Simulation summary

HSE06 with spin–orbit coupling gives free holes in CuScTe2 (R3m) a S at carrier concentration 1e+18 cm⁻³ and T = 300 K of 364 μV/K, a S at carrier concentration 1e+19 cm⁻³ and T = 300 K of 189 μV/K and a S at carrier concentration 1e+20 cm⁻³ and T = 300 K of 62 μV/K.
r²SCAN+rVV10 predicts that Tb5CoSb2 (Pnma) has a volume per atom of 26.1 A^3/atom.
r²SCAN gives PbBi2TeO8 (Cmmm) a Te-site V_zz of 5.40 ×10²¹ V/m² and a quadrupole asymmetry parameter for tellurium of 0.14.
r²SCAN gives Ca3Y2NpN6 (C2/m) a formation enthalpy of -1.62 eV atom⁻¹.
r²SCAN predicts that CsRbGa2H8 (R-3m) has a formation energy relative to the convex hull of 10 meV per atom, a cohesive energy (E_coh) of 2.41 eV atom⁻¹ and a volumetric mass density of 2.69 g cm⁻³.
r²SCAN+rVV10 gives K2CaMgP2 (Ibam) a volume per atom of 27.7 A^3/atom.
r²SCAN+rVV10 gives CsBa2Br5 (P21/c) (evaluated at temperature T = 300 K) an intragrain lattice thermal conductivity along a for a grain size of 100 nm of 0.40 W/(m·K), a lattice contribution to the thermal conductivity along b within one grain of size 100 nm of 0.46 W/(m·K) and a single-grain lattice thermal conductivity κ_l (c axis, 100 nm grain) of 0.40 W/(m·K).
GGA-PBEsol gives Hf6C (P-31m) an electronic density of states near the Fermi level (within about 0.2 eV) of 0.701 states/eV per atom, a modulus of rigidity (Hill average) of 71.05 GPa, a Young's modulus (Voigt–Reuss–Hill average) of 179.3 GPa, a C11 of 221.2 GPa, a C12 of 68.13 GPa and a C13 of 82.11 GPa.
r²SCAN+U gives 6H-Ba3CoSb2O9 a formation energy relative to the convex hull of 0.0 meV per atom, a volumetric mass density of 6.59 g cm⁻³ and a formation energy with SOC of -2.355 eV atom⁻¹.
r²SCAN predicts that Rh2Pd3Pt3 (Immm) has a Rh-site V_zz of -1.99 ×10²¹ V/m² and a quadrupole asymmetry parameter for rhodium of 0.29.
r²SCAN predicts that CdAlRhO4 (P4122) has a basal-plane hole effective mass of 16 m₀ and a m_h* along c of 9.2 m₀.
HSE06+BSE gives indium orthoniobate (I41/a) a ground-state direct-exciton binding energy of 0.456 eV and a n at 589 nm including e–h interaction of 2.279.
r²SCAN gives TaMn4Ru (F-43m) a wavenumber of the lowest-lying optical phonon at the Brillouin zone centre (negative if imaginary) of 105.0 cm^-1.
r²SCAN gives K3DySi2O7 (P63/mcm) (evaluated at temperature T = 300 K) a phonon frequency at which cumulative κ_lat reaches 50% of the total of 51 cm^-1 and a phonon frequency at which cumulative κ_lat reaches 90% of the total of 300 cm^-1.
GGA-PBEsol predicts that IrNiPd4 (Amm2) has a volume per atom of 13.9 A^3/atom.
r²SCAN predicts that K3CaPu2O9 (P-3m1) has an ab-plane effective electron mass of 3.5 m₀.
Boltzmann equation in r²SCAN+rVV10 gives In2Te2S (Imm2) a proportion of κ_L due to wave-like phonon tunnelling at 300 K (Boltzmann equation, r2SCAN) of 1.51 %, an anisotropy factor κ_lat(max)/κ_lat(min) at T = 300 K from the BTE with the r2SCAN meta-GGA of 2.57, a r2SCAN BTE phonon thermal conductivity κ_ph in the direction of poorest heat conduction at 300 K of 1.72 W/(m·K), a ⟨Γ/ω⟩ (phonon BTE, r2SCAN, 300 K) of 2.03 % and an isotropically averaged lattice contribution to the thermal conductivity at 300 K (vdW-corrected r2SCAN) of 2.93 W/(m·K).
r²SCAN+rVV10 gives La4BiPTe2 (P2/m) a volume per atom of 32.9 A^3/atom.
r²SCAN+U+rVV10 gives Fr3Fe2Cl8 (C2/m) an electronic density of states N(E_F) with SO coupling of 0.77 per eV per atom.
r²SCAN gives Fe2GaSi (P4/mmm) a net magnetization of 0.07 μB per atom.
PBEsol+DMFT at 600 K with a fixed double counting, paramagnetic gives Ta8Mn7In5 (Pmmm) (double counting: fixed, bands: pbesol, kelvin: 600) an E_g (DMFT, paramagnetic) of 0.0 eV, an effective mass enhancement from dynamical mean-field theory of 1.11, a DMFT-calculated electronic heat capacity coefficient per f.u. of 21.9 mJ/(mol K²), a DMFT persistent local moment of 0.12 Bohr magnetons and a largest instantaneous local magnetic moment along one axis from DMFT of 1.76 Bohr magnetons.
WC predicts that Bi on the Al site in CsCl-type RuAl (1 of 16 replaced) has an electronic density of states near the Fermi level (within about 0.4 eV) of 0.727 states/eV per atom.
r²SCAN+U predicts that Fe2GaO2(BO3) (Pbam) has a formation energy relative to the convex hull of 0.0 meV per atom and a volumetric mass density of 5.10 g cm⁻³.
r²SCAN gives NbWB2 (Pmc21) (remark: metallic, and in good metals electrons carry most of the heat) an electronic part of the thermal conductivity at 300 K derived from the electrical resistivity via the W–F law of 36 W/(m·K), a K/μ of 1.60, a longitudinal wave speed c_L of 7.10 km/s, a sound velocity v_T (shear mode) of 4.15 km/s, a Debye sound velocity v_D of 4.60 km/s, a Θ_D of 619 K and a lower limit of lattice thermal conductivity of 1.7 W/(m·K).
HSE gives the (101) surface of RhSbO4 (I41md) (top layer half a plane of Sb, then O, from the bulk band edges) a surface EA of 4.39 eV.
GGA-PBEsol gives Al2NP (Pmc21) (-1.5% uniaxial strain along [010]) a computed band gap E_g of 0.58 eV.
HSE predicts that Cd2Zn4SeTe5 (P3m1) has a volume per atom of 30.0 A^3/atom.
r²SCAN+rVV10 predicts that C18H4F4N4S4 (P-1) has a formation enthalpy of -0.11 eV atom⁻¹.
r²SCAN predicts that Hf2Rh2Cu2InAl (P-4m2) has a reflectivity (450 nm) of 49 %, a reflectivity (550 nm) of 33 %, a reflectivity (633 nm) of 41 % and a reflectivity (650 nm) of 45 %.
r²SCAN gives Ti3S4 (Cmmm) a volume per atom of 17.1 A^3/atom.
r²SCAN predicts that M'-type thulium orthotantalate (evaluated at temperature T = 600 K) has a median phonon MFP for thermal transport of 8.3 nm, a median speed of heat-carrying phonons of 2.7 km/s and a median relaxation time of heat-carrying phonons of 3.2 ps.
r²SCAN gives Mo2Ni9Zn (P4/mmm) an average volume of molybdenum atoms by Bader partitioning of 12.8 Å^3, an average volume of nickel atoms by Bader partitioning of 11.2 Å^3 and an average volume of zinc atoms by Bader partitioning of 10.7 Å^3.